Simulation summary

DFT-PBEsol gives MgS (magnesium sulfide) (R3m, rhombohedral) a cell volume (hexagonal axes) of 406.1 Å³ and a number of atoms in the cell of 18. DFT (r2SCAN) gives Er1 Ir1 Si3 (I4mm, tetragonal) a volume of the unit cell of 169.9 Å³, a number of atoms in the cell of 10 and a volume per atom of 16.99 Å³. rVV10 gives 1T-TaSe2 (P-3m1) a cell volume V of 68.98 Å³, a number of formula units Z of 1 and a volume per atom of 22.99 Å³. rVV10 predicts that C4 N5 Te3 (P-1, triclinic) has a unit cell volume of 395.2 Å³ and a number of formula units Z of 2. DFT (r2SCAN) predicts that Ag2 As1 K2 P1 Rb2 (P1, triclinic) has a volume of the unit cell of 244.3 Å³ and a number of formula units Z of 1. r²SCAN+rVV10 predicts that Bi2 Ge3 Te6 (R3m, rhombohedral) has a volume of the unit cell (hexagonal axes, Z = 3) of 1008 Å³ and a volume per atom of 30.53 Å³. r²SCAN+rVV10 gives CsH (cesium hydride) (Pm-3m, cubic) a volume of the unit cell of 226.2 Å³, a number of atoms in the cell of 6 and a volume per atom of 37.70 Å³. r²SCAN+rVV10 gives Pb2 Pd1 (I4/mcm, tetragonal) a unit cell volume (Z = 4) of 277.8 Å³.